compound	space group	theory	remark	total spin moment per formula unit [μB]
BaIn2Te4	Cccm	r²SCAN+rVV10	-	0.00
VOS	Pmn2_1	vdW-DF	another spin order may be lower	0.81
BiBaF	P4/nmm	r²SCAN+rVV10	-	0.00
MnInI3	C2/m	DFT-HSE06	not the ground state	5.0
Cd2MnBr6	P-31m	r²SCAN+U+rVV10	-	0.00
NiMo3B3	Cmcm	DFT (LDA)	-	0.00
Mn2Ga5	P4/mbm	DFT-r2SCAN	-	5.13
TcTl2Br4Cl2	C2/m	r²SCAN+rVV10	-	0.00
BiCu18Sc17O36	P-3m1	r²SCANh	-	0.00
NiRbCl3	P6_3/mmc	DFT-PBEsol	other calculations of this phase find no net moment	2.0
Ir2RuTe6	C2/m	DFT-HSE06	-	0.00
TiRuSnLaO6	F-43m	DFT-PBE	another spin order may be lower	0.99